MgRhTeO6 in P-31c was studied in r2SCAN meta-GGA, where its mean Bader atomic volume of magnesium equals 5.0 Å^3, its mean Bader atomic volume of rhodium equals 10.8 Å^3, its mean Bader atomic volume of tellurium equals 8.7 Å^3 and its mean Bader atomic volume of oxygen equals 12.7 Å^3. Ti3TaRu4 in P4/mmm was studied in PET-OMat-S (machine-learned potential), where its minimum optical phonon frequency ω_min at the Γ point (imaginary modes negative) equals 72.37 cm^-1. Sc5GeTe5 in C2/m was studied in r2SCAN+rVV10, where its unscreened free-carrier plasma energy ħω_p equals 2.56 eV, its lowest principal unscreened plasma frequency equals 2.35 eV, its lowest-energy plasmon equals 0.75 eV, its extent of the optically clear region above the plasmon energy equals 0.04 eV, its percentage of solar radiation absorbed by an opaque slab equals 63 % and its luminous transmittance of a 10 nm thick film equals 35 %. Within r2SCAN meta-GGA, Nb4RhW in P2/m is found to have an EFG tensor eigenvalue Vzz for W of 9.38 ×10²¹ V/m², a η of the EFG at W of 0.62, an EFG tensor eigenvalue Vzz for Rh of 6.04 ×10²¹ V/m² and a η of the EFG at Rh of 0.95.